According to GGA-PBEsol, monoclinic WTi₃Si₃Ge in Pm has a D(E) averaged from about 0.2 eV below to about 0.2 eV above EF of 0.517 states/eV per atom, a shear modulus (VRH average) of 65.68 GPa, an E_VRH of 173.4 GPa, a Poisson's ratio (Hill) of 0.320, a longitudinal acoustic velocity (polycrystalline average) of 6.039 km s⁻¹ and a S-wave velocity of the polycrystalline material of 3.107 km s⁻¹.
According to r²SCAN, orthorhombic V₂RuGa in Immm has a resistivity–mean free path product along the worst axis of 31.9 ×10⁻¹⁶ Ω m².
At the r²SCAN level, cubic LaAuZnIn in F4̄3m shows a modulus of rigidity (G) of 22.4 GPa, an E of 61.0 GPa, a Poisson's ratio of 0.36, a volumetric mass density of 9.46 g/cc, a bulk modulus B of 74.8 GPa and a universal anisotropy of 0.00.
According to r²SCAN, tetragonal Hf₃NbRh₂ in P4/mmm has a dNN(Hf–Rh) of 2.79 angstrom and a dNN(Hf–Nb) of 2.93 angstrom.